Computed values

At the r²SCAN level, the magnesium cadmium telluride MgCd$_{6}$Te$_{7}$ [R3m] shows a unit cell volume (hexagonal axes) of 1472 Å³ and a number of formula units Z of 3.

At the CHGNet 0.3.0 (machine-learned potential) level, chromium nitride [P-6m2] shows a unit cell volume (2 atoms) of 16.11 Å³.

At the PET-OMAD-S (machine-learned potential) level, B$_{3}$Bi$_{3}$N$_{8}$ [P-6] shows a unit cell volume (14 atoms) of 160.9 Å³.

According to LDA, Sr$_{2}$SSe [P4/mmm] has a unit cell volume of 109.6 Å³ and a number of formula units Z of 1.

According to r²SCAN, the potassium calcium vanadium oxide KCaVO$_{4}$ [Pnma] has a unit cell volume (28 atoms) of 399.8 Å³ and a volume per atom of 14.28 Å³.

At the r²SCAN level, the calcium manganese beryllium phosphide Ca$_{8}$Mn$_{15}$BeP$_{16}$ [P1] shows a unit cell volume (40 atoms) of 769.6 Å³ and a volume per atom of 19.24 Å³.

According to r2SCAN+rVV10, Ba2PbBiO6 [R-3] has a unit cell volume (hexagonal axes, 30 atoms) of 480.0 Å³.

According to r2SCAN-L, ZnSnSSe [P2/m] has a unit cell volume of 173.7 Å³ and a number of formula units Z of 2.

According to PBEsol, the cesium chloride CsCl$_{3}$ [R-3m] has a unit cell volume (hexagonal axes) of 371.8 Å³, a number of atoms in the cell of 12 and a volume per atom of 30.98 Å³.

According to r²SCAN, Mg2ScCr3Se8 [R-3m] has a unit cell volume (hexagonal axes, 42 atoms) of 954.7 Å³.

At the r2SCANh level, V$_{7}$SiO$_{20}$ [P-1] shows a unit cell volume of 775.0 Å³, a number of atoms in the cell of 56 and a volume per atom of 13.84 Å³.

At the MACE-MPA-0 (machine-learned potential) level, Ge$_{2}$Sb$_{2}$SeTe$_{4}$ [Cm] shows a unit cell volume of 565.3 Å³, a number of formula units Z of 2 and a volume per atom of 31.40 Å³.

At the r²SCAN level, the Rh-Pd-Be-Al compound RhPdBeAl$_{5}$ [P-6m2] shows a unit cell volume (8 atoms) of 117.4 Å³.

According to rVV10, Ge$_{4}$H$_{11}$NO$_{2}$Te [Pmn2$_{1}$] has a unit cell volume of 568.2 Å³ and a number of formula units Z of 2.

At the PBEsol level, MgLa2TlN [P4/mmm, no. 123] shows a unit cell volume (5 atoms) of 116.1 Å³.

At the PBEsol+D3 level, the cesium magnesium zinc arsenide CsMgZn$_{3}$As$_{3}$ [Pmm2] shows a unit cell volume (Z = 1) of 181.6 Å³.

According to PBEsol, HfCuSi2 [P4/nmm] has a unit cell volume of 118.3 Å³, a number of formula units Z of 2 and a volume per atom of 14.78 Å³.

At the PBE level, antiperovskite Mn$_{3}$PdN shows a unit cell volume of 60.20 Å³ and a number of formula units Z of 1.

According to r2SCAN+rVV10, the yttrium cobalt antimonide Y$_{5}$CoSb$_{2}$ [Pnma] has a unit cell volume (Z = 4) of 842.9 Å³.

At the PET-OMAD-S (machine-learned potential) level, the hafnium zirconium titanium silicide HfZr$_{2}$TiSi$_{4}$ [Pm] shows a unit cell volume of 263.8 Å³, a number of atoms in the cell of 16 and a volume per atom of 16.49 Å³.

According to PBEsol+D3(BJ), CaF2 [P42/mnm] has a unit cell volume of 92.81 Å³ and a number of formula units Z of 2.

At the r²SCAN level, LiBe2BO4 [Pmn21] shows a unit cell volume (Z = 2) of 111.8 Å³.

According to MACE-MPA-0 (machine-learned potential), HfZrWC [P-6m2] has a unit cell volume of 130.0 Å³ and a number of atoms in the cell of 8.

According to LDA, calcium metaphosphate [C2/m] has a unit cell volume (18 atoms) of 232.1 Å³.